formula; symmetry; case; method; result
ordered AgTe₀.₅S₁.₅; No. 9; Ag_Te; DFT-HSE06; "transition level ε(+1/+2) measured down from the CBM 2.04 eV; transition level ε(0/+1) measured down from the CBM 1.90 eV; transition level ε(−1/0) measured from the VBM 1.04 eV; transition level ε(−1/0) measured down from the CBM 1.23 eV"
Mg₂P₂Se₆; No. 148; Sb_Se; DFT-HSE06; "transition level ε(+1/+2) measured down from the CBM 2.56 eV; transition level ε(0/+1) measured from the VBM 0.75 eV; transition level ε(0/+1) measured down from the CBM 2.26 eV; transition level ε(−1/0) measured from the VBM 1.48 eV"
scheelite-type YVO₄; -; vanadium self-interstitial; DD-RSH-CAM; "transition level ε(+4/+5) measured down from the CBM 5.30 eV; transition level ε(+3/+4) measured from the VBM 1.33 eV; transition level ε(+3/+4) measured down from the CBM 4.39 eV; transition level ε(+2/+3) measured from the VBM 2.14 eV; transition level ε(+2/+3) measured down from the CBM 3.57 eV"
potassium thallium oxide KTlO₂; No. 166; Hᵢ; r2SCAN with HSE06 band edges; transition level ε(0/+1) measured down from the CBM 0.03 eV